First-principles data

DD-RSH-CAM predicts that a substitutional Zr impurity at the Lu site in strontium lutetium oxide (SrLu2O4) (Pnma, #62) (Wyckoff site 4c, atomic coordinates 0.08, 0.25, 0.89) (remark: further charges may be stable) has an ε(+/0) − Ev of 6.16 eV and an Ec − ε(+/0) of 0.62 eV.